| formula | symmetry | case | experiment | method | result |
|---|---|---|---|---|---|
| cubic BaCl₂ | Fm3̄m | holes in the valence band | - | HSE06 with spin–orbit coupling | Seebeck coefficient at room temperature and a carrier concentration of 1e+18 cm⁻³ 721 uV/K; Seebeck coefficient at room temperature and a carrier concentration of 1e+19 cm⁻³ 523 uV/K; Seebeck coefficient at room temperature and a carrier concentration of 1e+20 cm⁻³ 329 uV/K; Seebeck coefficient at room temperature and a carrier concentration of 1e+21 cm⁻³ 167 uV/K |
| monoclinic BaIPtSr | P2₁/m | - | - | MACE-MPA-0 (machine-learned potential) | lowest ω_opt(Γ) (< 0 if imaginary) 34.19 cm-1 |
| rhombohedral FeIr₃Y₂ | R3̄m | - | - | DFT (r2SCAN) | 4d-projected local density of states at the Fermi level per eV per yttrium atom 0.30; 3d-projected local density of states at the Fermi level per eV per iron atom 0.59; 5d-projected local density of states at the Fermi level per eV per iridium atom 0.44 |
| SrMnO3 | C2/m | - | - | r2SCAN+U | energy above hull (E_hull) 44 meV per atom; mass per unit volume 5.06 g/cc |
| orthorhombic CuHfMnS₄ (0 1 1) surface | Imma | - | - | DFT (r2SCAN) | γ_surf 0.5 J/m² |
| hexagonal SeZn | P6₃mc | - | SeZn (F-43m): shear modulus = 29.1 GPa, Young's modulus = 70.3 GPa (polycrystal, CVD material), Poisson's ratio = 0.28 (polycrystal, CVD); SeZn (cubic, F-43m): density = 5.266 g/cm³ (300 K); SeZn (zincblende, F-43m): bulk modulus = 60 GPa | DFT (r2SCAN) | shear modulus 30.0 GPa; modulus of elasticity 78.0 GPa; negative ratio of transverse to axial strain 0.30; mass per unit volume 5.27 g/cc; bulk modulus of elasticity 65.2 GPa; universal elastic anisotropy index 0.17 |
| triclinic C₂H₁₈MnN₂O₁₂S₂ | P1̄ | - | - | r2SCAN+U+rVV10 | size of the Mn NMR quadrupolar coupling CQ 9.82 MHz; highest zero-field quadrupole resonance frequency of the Mn nuclei 2.63 MHz; principal component of the electric field gradient at the carbon site 3.47 ×10²¹ V/m²; quadrupole asymmetry parameter for carbon 0.37; principal component of the electric field gradient at the sulfur site 1.05 ×10²¹ V/m²; quadrupole asymmetry parameter for sulfur 0.44 |
| trigonal IO₆SrY | P3̄1c | - | - | DFT (r2SCAN) | volume 15 Å³/atom |
| Al₀.₈₁₂₅Ga₀.₁₈₇₅As₀.₃₁₂₅P₀.₆₈₇₅/Ge interface on a (110) Ge substrate | - | - | - | HSE06 with spin–orbit coupling | valence band offset ΔEv (positive if lower in Ge) -1.35 eV; computed band gap of Al₀.₈₁₂₅Ga₀.₁₈₇₅As₀.₃₁₂₅P₀.₆₈₇₅ 1.98 eV; computed band gap of Ge 0.716 eV |
| tetragonal AlBNa₂O₄ | I4̄ | - | - | DFT (PBEsol) | K0 106 GPa |
| tetragonal Ir₃PtRh₁₂ | P4/mmm | - | - | DFT (r2SCAN) | ε1 at 633 nm -37; imaginary part of the dielectric function at 633 nm 35 |
| orthorhombic Ge₂Pd₂Pt | Cmc2₁ | - | - | DFT (r2SCAN) | total DOS at the Fermi energy calculated with SOC 0.30 per eV per atom |